DFT-PBEsol gives rubidium sodium cadmium telluride (RbNaCdTe2) (space group I-4m2, No. 119) a unit cell volume (10 atoms) of 336.2 Å³. MACE-MPA-0 (machine-learned potential) predicts that intermetallic WRu2Al (space group Fm-3m, No. 225) has a unit cell volume of 227.8 Å³, a number of formula units Z of 4 and a volume per atom of 14.24 Å³. HSE06+D3 gives C6H7IO3 (space group P1, No. 1) a unit cell volume (17 atoms) of 188.4 Å³. r²SCAN+rVV10 gives BaAg5S4 (space group P-1) a unit cell volume (Z = 1) of 248.9 Å³ and a volume per atom of 24.89 Å³.